Calculated properties

compound, space group, system, functional, remark, result
a-Hf0.68Nb0.17Si0.15O2.085, -, -, r2SCAN+rVV10, a learned potential made the glass, clamped-ion relative permittivity 4.11; static dielectric constant κ 17.2
Cs2Mg2Po3, C2/m, -, r2SCAN+rVV10, -, volume 42.6 Å3/atom
Cs2TlSbO4, I-4, -, r2SCAN+rVV10 shifted to the HSE06 gap, -, real part of the refractive index at 589 nm with the electric field perpendicular to c 1.99; refractive index at 589 nm for light polarized along c 1.94
Zn3(AsO4)2, P21/c, -, r2SCAN+rVV10, -, K0 105 GPa
Ge4Se3, P-31m, (10-10) surface, DFT-r2SCAN, -, surface energy per unit area 0.51 J m⁻²
MgIr3B4, Cmcm, -, DFT-r2SCAN, -, unscreened plasma frequency 3.57 eV; RMS Fermi velocity 5.58 ×10⁵ m/s; ρλ 22.5 ×10⁻¹⁶ Ω m²; smallest principal plasma frequency 3.07 eV; maximum plasma frequency 4.34 eV; ρλ along the most favorable axis 15.4 ×10⁻¹⁶ Ω m²
MnTa2(P2O7)3, P21/c, -, r2SCAN+U, -, energy above the ground-state hull 0.0 meV per atom; volumetric mass density 3.82 g/cm³; ΔEf with SOC -2.636 eV per atom
RbGe2VCl8, P-1, -, r2SCAN+U+rVV10, -, μ0M 0.075 T
ZnSnSbAs, Cc, -, HSE06 + SOC, -, intrinsic conductivity per relaxation time σ/τ at 300 K along the least conductive axis 7.5e-05 ×10¹⁸ per Ω m s; intrinsic conductivity per relaxation time σ/τ at 600 K along the least conductive axis 0.017 ×10¹⁸ per Ω m s; intrinsic conductivity per relaxation time σ/τ at 900 K along the least conductive axis 0.13 ×10¹⁸ per Ω m s
KCN (potassium cyanide), Pmmn, (100) surface, DFT-r2SCAN, -, surface energy per unit area 0.19 J m⁻²
Hf2Ni2Be15, R-3m, -, DFT-r2SCAN, -, interband contribution to ε2 at 3 eV 10; interband contribution to ε2 at 5 eV 8.8
HgAuF5, P-1, -, r2SCAN+rVV10, -, energy above the ground-state hull 22 meV per atom; cohesive energy of the solid 2.68 eV per atom; volumetric mass density 8.68 g/cm³; ΔEf with SOC -1.400 eV per atom